Formula, Space group, System, Functional, Remark, Median phonon mean free path for heat conduction [nm], Median phonon group velocity (heat-carrying modes) [km s⁻¹], Median phonon scattering time for heat-carrying modes [ps]
DyNaS2, "R-3m, no. 166", evaluated at temperature T = 300 K, DFT (r2SCAN), -, 20, 2.3, 8.8
YbCsS2, "R-3m, no. 166", evaluated at temperature T = 300 K, r2SCAN+rVV10, -, 32, 1.6, 18
Pt8V, "I4/mmm, no. 139", evaluated at temperature T = 600 K, DFT (r2SCAN), -, 5.7, 1.8, 2.7
CrGe, "P213, no. 198", evaluated at temperature T = 600 K, DFT (r2SCAN), -, 17, 2.8, 5.4
RhMnTiGe, "F-43m, no. 216", evaluated at temperature T = 300 K, DFT (r2SCAN), -, 29, 3.0, 10
Sr4HfO6, R-3c, at 300 K, DFT (r2SCAN), -, 20, 2.6, 6.5
γ-MoBi2O6, -, evaluated at temperature T = 300 K, DFT (r2SCAN), -, 3.8, 2.0, 3.1
Cm6HfO12, "R-3, no. 148", evaluated at temperature T = 300 K, DFT (r2SCAN), -, 76, 2.3, 28
MgGa2TeSe3, P1, at 300 K, r2SCAN+rVV10, -, 83, 2.0, 37
ScAlB2O6, "R-3, no. 148", evaluated at temperature T = 300 K, DFT (r2SCAN), -, 45, 5.1, 8.0
La2ZnPdO6, P21/c, at 600 K, DFT (r2SCAN), -, 16, 2.7, 5.0
Cs2CoFeS4, Fddd, at 300 K, r2SCAN+rVV10, "These force constants put the top of the spectrum at 387 cm⁻¹, where frozen waves give 444, so the fit is doubtful", 7.5, 1.9, 4.8